Simulation summary

Compound  Symmetry  Theory  Longitudinal e_max [C m⁻²]  max. longitudinal piezo coefficient d [pC/N]  Maximum shear piezoelectric charge constant [pC/N]  Absolute value of the hydrostatic piezoelectric modulus d_h [pC/N]  Longitudinal g_max [mV m/N]  Maximum thickness-mode electromechanical coupling coefficient k_t² [%]
Sr4SnSe5  I4  r2SCAN+rVV10 and r2SCAN  0.29  3.3  5.8  4.3  22.0  0.6
MgZnNiTi₃O₉  P3  r2SCAN+U and HSE06  0.20  1.2  2.1  0.3  6.5  0.1
ordered In₀.₈₇₅Al₀.₁₂₅As  F4̄3m  r2SCAN+rVV10 and r2SCAN  0.08  0.9  1.6  0.0  7.2  0.0
TiMnCoGe  F-43m  r2SCAN meta-GGA  0.80  2.9  5.1  0.0  5.9  0.3
Cu₂HgSiSe₄  Pmn2₁  r2SCAN meta-GGA  0.24  3.5  9.4  0.7  23.8  0.4
LaYO2(O2)  Cm  r2SCAN meta-GGA  0.37  4.2  5.9  0.8  30.4  0.5
Sr4Ru2O9  P321  r2SCAN and HSE06  0.03  0.3  1.0  0.0  2.4  0.0
La5Y11O24  P1  r2SCAN meta-GGA  0.24  1.3  1.3  0.8  9.9  0.2
MnCr₂Se₂S₂  F4̄3m  r2SCAN and HSE06  0.02  0.3  0.4  0.0  2.7  0.0
sulvanite-type Cu₃TaSe₄  -  r2SCAN meta-GGA  0.13  3.2  5.5  0.0  52.1  0.4
NbP2Se6  P1  r2SCAN+rVV10 and HSE06  0.20  6.1  11.3  2.7  48.1  0.5
ZnFeO(PO₄)  Cc  r2SCAN+U and HSE06  2.63  18.1  18.4  10.6  70.1  14.6
AgMgPO₄  I4̄  r2SCAN meta-GGA  0.24  5.9  14.4  0.0  111  1.1
zinc blende CdSe  F4̄3m  r2SCAN+rVV10 and r2SCAN  0.25  5.7  9.9  0.0  64.1  0.8
Mg₃Co₂O₇  Cmc2₁  r2SCAN+U and HSE06  0.58  2.5  2.9  0.1  17.4  0.7
BaAlH₅  Pna2₁  r2SCAN meta-GGA  0.87  17.4  19.9  3.9  125  8.2